First-principles data

PtCuBe2 (Cmme) / r²SCAN / volume of the unit cell (16 atoms): 170.9 Å³ / volume per atom: 10.68 Å³